Computed values

Pb4H8N2S2 in C2/c by r2SCAN+rVV10 → electron effective mass 0.58 electron masses
CuZnS<sub>2</sub>O<sub>8</sub> in C2/m, under biaxial strain of +1.5% in the (001) plane by HSE06 → longest distance from O to its first shell of neighbours 1.487 Å, strain normal to the (001) plane -1.102 %
KAlO<sub>2</sub> in Pna2<sub>1</sub> by PBEsol → lowest optical phonon at the zone centre (negative if imaginary) 67.75 cm⁻¹
MnNi<sub>12</sub>Ag<sub>3</sub> in P4/mmm by PBEsol → volume 11.6 Å³ per atom
half-Heusler HfCoSb in F-43m, Se on Sb's site by r2SCAN with HSE06 band edges (remark: further charges may be stable) → transition level above valence band (+1/0) 1.44 eV, transition level below conduction band (+1/0) 0.03 eV
TiNbC(11-20) surface in R3m, film thickness 6.2 Å by PBEsol → density of states within about 0.2 eV of the Fermi level 1.018 states/eV per atom
SrAgAl<sub>2</sub> in Cmcm by r2SCAN → unscreened plasma energy of free electrons 4.55 eV, least unscreened plasma energy over polarisations 3.92 eV, lowest plasmon 11.07 eV, sunlight absorbed by an opaque piece 42 %, daylight through a 10 nm film 27 %, width of hyperbolic range 0.00 eV
ZrPdPtAl in F-43m by r2SCAN → unscreened plasma energy of free electrons 4.68 eV, lowest plasmon 15.35 eV, sunlight absorbed by an opaque piece 45 %, daylight through a 10 nm film 39 %, mean interband ε2 from 800 to 2500 nm 33
Ba<sub>2</sub>ZnAsN in P2<sub>1</sub>/m by r2SCAN with spin–orbit coupling (remark: The undoped crystal's own electrons and holes change the coefficient by 10 μV/K or more up to 10¹⁸ per cm³ at 900 K, and the second set's often at heavier doping and lower temperature too. Those values hang on the gap, and on giving electrons and holes the same relaxation time. r2SCAN usually makes a gap too narrow. HSE06 gives these bands a gap of 1.31 eV) → undoped conductivity over relaxation time (best conducting, 600 K) 0.0062 ×10¹⁸ per Ω m s, undoped conductivity over relaxation time (best conducting, 900 K) 0.18 ×10¹⁸ per Ω m s, undoped conductivity over relaxation time (second, 600 K) 0.0016 ×10¹⁸ per Ω m s, undoped conductivity over relaxation time (second, 900 K) 0.044 ×10¹⁸ per Ω m s, undoped conductivity over relaxation time (third, 600 K) 0.00068 ×10¹⁸ per Ω m s, undoped conductivity over relaxation time (third, 900 K) 0.019 ×10¹⁸ per Ω m s
scheelite-type LuVO<sub>4</sub> by r2SCAN → elongation of the equilibrium shape 1, flatness of the equilibrium shape 1.2, share of the equilibrium shape on its main form of face 23 %, mean surface energy of the equilibrium shape 1.03 J/m², formation energy of a 5 nm particle -3.135 eV per atom, sphericity of the equilibrium shape 0.95
TaNbBeB in Amm2 by r2SCAN → absorption of a small sphere in water (400 to 700 nm) 13 μm²/μm³, absorption of a small sphere in water (700 to 1350 nm) 6.0 μm²/μm³
Rb<sub>3</sub>ScSb<sub>2</sub> in Ibam by r2SCAN+rVV10 → mean Bader charge (Rb) 0.73 e, mean Bader charge (Sc) 1.55 e, mean Bader charge (Sb) -1.87 e
alpha-Al<sub>2</sub>O<sub>3</sub>, complex of a Zr atom occupying an Al lattice site and a F atom occupying an O lattice site by PBE0 → transition level above valence band (+2/+1) 5.83 eV, transition level above valence band (+1/0) 6.88 eV, transition level above valence band (0/-1) 7.04 eV, transition level above valence band (-1/-2) 7.46 eV
K<sub>2</sub>P<sub>2</sub>SO<sub>5</sub> in Imm2 by SevenNet-l3i5 (machine-learned potential) → volume 22.1 Å³ per atom
Mn<sub>3</sub>GaO<sub>6</sub> in Ia-3 by HSE06 → calculated least direct gap 2.93 eV
Cs<sub>4</sub>PH<sub>2</sub>I<sub>3</sub> in Fmm2 by r2SCAN → shear modulus 7 GPa, Young's modulus 18 GPa
MnRh5Al4 in P4/mmm by r2SCAN → bulk modulus 205 GPa
TmNiGa<sub>4</sub>(010) surface in Cmcm by r2SCAN (remark: on (010), next to Tm) → barrier to splitting adsorbed H2S in r2SCAN 0.30 eV, transition-state energy for splitting H2S in r2SCAN -0.547 eV
La<sub>2</sub>CrSbO<sub>7</sub> in Imma by r2SCAN+U → magnetisation 0.24 T
MgC<sub>12</sub>, two-dimensional crystal by r2SCAN → density of states within about 0.2 eV of the Fermi level 0.135 states/eV per atom
AgMg<sub>2</sub>InSe<sub>4</sub> in I-42m, Sr atom occupying an Ag lattice site, in the growth regime where the defect forms most readily by r2SCAN+rVV10 with HSE06 band edges → formation energy with Fermi level in mid gap 1.25 eV
Hf<sub>3</sub>In<sub>3</sub>Al<sub>2</sub> in P-62m by PBEsol → volume 20.1 Å³ per atom
Cd<sub>3</sub>Te<sub>2</sub>Se in Cc, native Se interstitial by r2SCAN+rVV10 with HSE06 band edges → zero phonon line (electron capture at charge +1) 1.18 eV, relaxation energy (electron capture at charge +1) 0.70 eV, emission peak if radiative (electron capture at charge +1) 0.48 eV, emission width at 300 K (electron capture at charge +1) 0.45 eV
LiSr<sub>2</sub>RuO<sub>6</sub> in P2<sub>1</sub>/c by r2SCAN → field gradient's asymmetry (Ru) 0.54, quadrupole coupling size (Ru) 4.59 MHz, highest NQR line (Ru) 1.31 MHz
MgCdZn2S4 in I-42m, at 300 K by r2SCAN → median free path (heat carriers) 210 nm, median speed (heat carriers) 2.5 km/s, median lifetime (heat carriers) 76 ps
CaLa2ZrO6 in R3, at 300 K by r2SCAN → median free path (heat carriers) 96 nm, median speed (heat carriers) 3.0 km/s, median lifetime (heat carriers) 25 ps
Zr<sub>4</sub>Cu<sub>4</sub>Si<sub>3</sub>Ge in Pm by TM → density of states within about 0.4 eV of the Fermi level 0.446 states/eV per atom
LiCaCoH<sub>6</sub> in F-43m, +2% (110) biaxial strain, out-of-plane dimension fixed by HSE06 → calculated smallest direct gap 4.487 eV
Mg<sub>3</sub>Zr<sub>2</sub>Ti<sub>2</sub> in Cmmm by r2SCAN → unscreened plasma energy of free electrons 3.24 eV, least unscreened plasma energy over polarisations 2.24 eV, lowest plasmon 12.10 eV, plasmonic quality −ε1/ε2 at 633 nm 0.33, sunlight absorbed by an opaque piece 33 %, daylight through a 10 nm film 14 %
MnVO<sub>4</sub> in Imma by r2SCAN+U → nearest neighbours (V–O) 1.68 Å, nearest neighbours (Mn–O) 1.91 Å
Li<sub>2</sub>BaPaF<sub>8</sub> in I-4 by r2SCAN → nearest neighbours (Li–F) 1.89 Å, nearest neighbours (Pa–F) 2.27 Å, nearest neighbours (Ba–F) 2.61 Å
perovskite GdMnO<sub>3</sub> by optB88-vdW → magnetic moment 0.60 μB per atom